r2SCAN+rVV10 predicts that CsAu$_{2}$PSe$_{4}$ (I222) has an average volume per atom of 29.9 A^3/atom.

r2SCAN meta-GGA gives PaPuVO6 (P-31c) a ΔH$_{f}$ of -3.32 eV/atom.

r2SCAN+U predicts that TaWO$_{4}$ (tantalum tungsten oxide) (Cmmm) has a largest spin magnetic moment in an atom-centered sphere of 1.46 μB.

r2SCAN meta-GGA gives Ca$_{2}$ScPt$_{7}$Ge$_{3}$ (calcium scandium platinum germanide) (I-4m2) a calcium electric field gradient (V$_{zz}$) of -0.90 ×10²¹ V/m², a quadrupole asymmetry parameter for calcium of 0.23, a magnitude of the Ca quadrupole coupling constant of 0.885 MHz, a Ca NQR frequency ν$_{NQR}$ (highest line) of 0.189 MHz, a scandium electric field gradient (V$_{zz}$) of -0.30 ×10²¹ V/m² and a quadrupole asymmetry parameter for scandium of 0.00.

r2SCAN+rVV10 predicts that BaSr$_{2}$Ni intermetallic (Cmcm) has an energy width ΔE of the hyperbolic window of 0.00 eV and an average interband dielectric loss factor ε″ over the 800–2500 nm band of 29.

Boltzmann equation in the hybrid HSE06, with Se's mass set to 32.1 predicts that Nd$_{2}$O$_{2}$Se (P-3m1) (temperature: 300, mass of: Se, mass: 32.1) has a coherence fraction κ$_{C}$/κ$_{L}$ at 300 K (HSE06 phonon BTE, one element's mass changed) of 1.00 %, a relative contribution of four-phonon processes to the scattering of heat-carrying modes at 300 K, from the HSE06 Boltzmann transport equation with the atomic mass of one element modified of 4.0 %, a κ$_{L}$-weighted median phonon MFP at 300 K (HSE06 BTE, one element's atomic mass modified) of 65.3 nm, an a-axis phonon thermal conductivity κ$_{ph}$ at T = 300 K from HSE06 Boltzmann transport with one element's mass artificially changed of 13.47 W m⁻¹ K⁻¹, a lattice thermal conductivity along the b axis at 300 K from the Boltzmann transport equation in HSE06 with the atomic mass of one element changed of 13.47 W m⁻¹ K⁻¹ and a c-axis κ$_{L}$ at 300 K (HSE06, phonon BTE, one element's mass modified) of 9.94 W m⁻¹ K⁻¹.

B3PW91 predicts that Cs$_{2}$PbF$_{2}$Br$_{4}$ (C2/m) has a calculated bandgap energy of 2.75 eV.

r2SCAN meta-GGA predicts that Zn$_{2}$SnSiN$_{4}$ (I-4) (absolute temperature 600 K) has a median MFP of heat-carrying phonons of 110 nm, a κ-weighted median phonon speed of 3.9 km/s and a thermal-conductivity-weighted median phonon lifetime of 26 ps.

r2SCAN meta-GGA predicts that AuPd (I41/amd) has an average band velocity magnitude at E$_{F}$ of 3.815 10⁵ m/s.

r2SCAN meta-GGA predicts that Pd$_{2}$AuSn$_{4}$ intermetallic (C2/m) has a palladium electric field gradient (V$_{zz}$) of -3.69 ×10²¹ V/m², a quadrupole asymmetry parameter for palladium of 0.35, a magnitude of the Pd quadrupole coupling constant of 58.8 MHz and a Pd NQR frequency ν$_{NQR}$ (highest line) of 17.2 MHz.

DD-RSH-CAM predicts that Li at the Ca position in Ca$_{2}$(Se$_{2}$O$_{5}$)(SeO$_{3}$) (P-1) (Wyckoff position 2i (0.21, 0.34, 0.04)) has a charge-state transition level (+1/-1) referenced to the VBM of 1.95 eV and a charge-state transition level (+1/-1) under the CBM of 4.75 eV.

r2SCAN+rVV10 predicts that C$_{6}$H$_{12}$O$_{6}$ (P2$_{1}$) has a nearest-neighbour H–O distance of 0.98 Å and a nearest-neighbour C–H distance of 1.09 Å.

r2SCAN+rVV10 predicts that Pd$_{5}$PtSe$_{12}$ (palladium platinum selenide) (C2/m) has a ΔH$_{f}$ of -0.33 eV/atom.

r2SCAN meta-GGA gives tetragonal Nb2OsPtSn2 (I-42d) a ΔH$_{f}$ of -0.49 eV/atom.

HSE06 hybrid DFT gives BaCaAsH (P63mc) a calculated E$_{g}$ (direct) of 2.44 eV and a calculated band gap in the presence of spin-orbit coupling of 2.34 eV.

r2SCAN meta-GGA predicts that Ga$_{2}$AsP(110) contacted by W has an interface energy E$_{int}$ of 1.74 J m⁻².